monoclinic SrB₂O₄ (P2₁/c) by r2SCAN shifted to the HSE06 gap => direct-transition absorption onset at α = 1 × 10⁴ cm⁻¹ 8.35 eV, calculated blueshift of the absorption onset from the bandgap 0.26 eV, direct-transition absorption onset at α = 10 × 10⁴ cm⁻¹ 8.77 eV, direct contribution to the absorption coefficient at 589 nm 0.00 per μm, ideal solar cell efficiency η (thickness L = 0.5 μm, direct absorption) 0.0 %